DFT results

formula, space group, system, theory, remark, result
Rb2CuTaSe4, Fddd, Cu on Ta's site, r2SCAN+rVV10 with HSE06 band edges, -, unpaired electrons (charge +1) 1; unpaired electrons (charge -2) 2
MoO₃, "P6₃/m, hexagonal", native molybdenum interstitial (Moᵢ), r2SCAN with HSE06 band edges, further charges may be stable, unpaired electrons (charge +6) 0.00; unpaired electrons (charge +5) 1; unpaired electrons (charge +3) 3; unpaired electrons (charge -1) 1